According to r²SCAN+rVV10 with independent particles and HSE06's gap, where absorption reaches 1 per μm, rhombohedral Ba2SbCl [No. 166] (remark: by direct transitions alone, 0.14 eV above the indirect gap) has an E(α = 1 μm⁻¹) of 1.54 eV.
According to r²SCAN+D4 with independent particles and r²SCAN+D4's gap, where absorption reaches 1 per μm, FeOCl-type ZrNI has an E(α = 1 μm⁻¹) of 1.91 eV.
At the r²SCAN with independent particles and HSE06's gap, where absorption reaches 1 per μm level, CuN3 [I41/amd] shows an E(α = 1 μm⁻¹) of 2.41 eV.
At the r²SCAN+rVV10 with independent particles and r²SCAN+rVV10's gap, where absorption reaches 1 per μm level, cubic Cs2SeI6 [No. 225] (remark: by direct transitions alone, 0.35 eV above the indirect gap) shows an E(α = 1 μm⁻¹) of 1.20 eV.
According to r²SCAN with independent particles and G0W0's gap, where absorption reaches 1 per μm, Ge2TeSe [P63mc] (remark: by direct transitions alone, 0.58 eV above the indirect gap) has an E(α = 1 μm⁻¹) of 0.98 eV.
At the r²SCAN with independent particles and HSE06's gap, where absorption reaches 1 per μm level, tetragonal KLiSe [No. 129] shows an E(α = 1 μm⁻¹) of 3.58 eV.
According to r²SCAN with independent particles and HSE06's gap, where absorption reaches 1 per μm, trigonal Li4BaSn4Te7 [No. 164] (gap: HSE06, wavelength: 589, thickness: 30) has an E(α = 1 μm⁻¹) of 1.44 eV.
According to an independent-particle absorption spectrum (r²SCAN, shifted to HSE06's gap), tetragonal BaMgPF [No. 129] has an E(α = 1 μm⁻¹) of 3.14 eV, an IPA optical dielectric constant of 5.40, a spread of the absorption onset energy E_onset between polarisations of 0.23 eV and a theoretical offset of the absorption edge above Eg of 0.68 eV.
According to r²SCAN with independent particles and HSE06's gap, where absorption reaches 1 per μm, rhombohedral RuOs3Si4 [No. 146] (gap: HSE06, wavelength: 589, thickness: 500) (remark: by direct transitions alone, 0.08 eV above the indirect gap) has an E(α = 1 μm⁻¹) of 1.08 eV.
According to r²SCAN+rVV10 with independent particles and HSE06's gap, where absorption reaches 1 per μm, PtSnI6 [R3] (gap: HSE06, wavelength: 589, thickness: 500) (remark: by direct transitions alone, 0.27 eV above the indirect gap) has an E(α = 1 μm⁻¹) of 1.30 eV.
At the r²SCAN+rVV10 with independent particles and HSE06's gap, where absorption reaches 1 per μm level, orthorhombic LiGe2N3 [No. 36] shows an E(α = 1 μm⁻¹) of 4.45 eV.
According to r²SCAN+rVV10 with independent particles and HSE06's gap, where absorption reaches 1 per μm, monoclinic BaSrNI [No. 10] (remark: 0.55 eV above the gap) has an E(α = 1 μm⁻¹) of 2.64 eV.